Computed values

[r²SCAN] Na6O(AsO4)I [F-43m, no. 216]: mean Bader basin volume (Na) = 9.4 Å³, mean Bader basin volume (As) = 8.1 Å³, mean Bader basin volume (O) = 20.3 Å³, mean Bader basin volume (I) = 54.7 Å³
[r²SCAN] CaScIn2 [P4/mmm, no. 123] (remark: metallic, and in good metals electrons carry most of the heat): bulk over shear modulus = 2.08, longitudinal sound speed = 4.04 km/s, transverse sound speed = 2.19 km/s, mean sound speed = 2.44 km/s, Debye temperature = 248 K, minimum lattice thermal conductivity = 0.55 W/(m K)